Computed values

- GaAlMgO4 [Cmc21]: HSE unit cell volume 249.8 Å³, number of atoms in the cell 28, volume per atom 8.921 Å³
- C5Sn3 [R3m]: HSE unit cell volume (hexagonal axes) 328.2 Å³, number of atoms in the cell 24, volume per atom 13.68 Å³
- Ag2NiFe [P4mm]: PET-OMat-S (machine-learned potential) unit cell volume 58.29 Å³, number of atoms in the cell 4
- Be4Si2O7(OH)2 [Cmc21]: SCAN unit cell volume (68 atoms) 597.7 Å³
- ZrNb2Pd9 [I4/mmm]: r²SCAN unit cell volume (24 atoms) 373.0 Å³
- BaMg3Ge2 [P4/nmm]: r²SCAN unit cell volume 301.4 Å³, number of atoms in the cell 12
- GaBe2Ru2 [P4/mbm]: r²SCAN unit cell volume (Z = 2) 110.0 Å³, volume per atom 11.00 Å³
- In4N2PAs [Pmm2]: TM unit cell volume 164.8 Å³, number of atoms in the cell 8
- PtPd2Ca [R-3m]: r²SCAN unit cell volume (hexagonal axes) 658.4 Å³, number of formula units Z 9
- GaZnMn4Y3 [C2/m]: r2SCAN+rVV10 unit cell volume (36 atoms) 700.9 Å³, volume per atom 19.47 Å³
- InSr2PO6 [Fm-3m]: GGA-PBEsol unit cell volume 456.1 Å³, number of formula units Z 4
- Cd2ZnSTe2 [Cm]: GGA-PBEsol unit cell volume 343.1 Å³, number of atoms in the cell 12
- Cu3La [Cmcm]: r²SCAN unit cell volume 283.0 Å³, number of formula units Z 4
- RuV [P4/nmm]: AM05 unit cell volume (4 atoms) 52.49 Å³
- K2SiO3 (potassium metasilicate) [P21/c]: GGA-PBEsol unit cell volume (72 atoms) 1197 Å³
- ZrW2S5Te [P3m1]: rVV10 unit cell volume 189.5 Å³, number of atoms in the cell 9